r²SCAN+rVV10 gives Se2TeY2 (space group Immm) a shear modulus of 24 GPa and a Young's modulus (Y) of 61 GPa.

r2SCAN gives Ag4AuGa (space group Amm2) an imaginary part of the interband dielectric function at 3 eV of 4.0 and an imaginary part of the interband dielectric function at 5 eV of 4.5.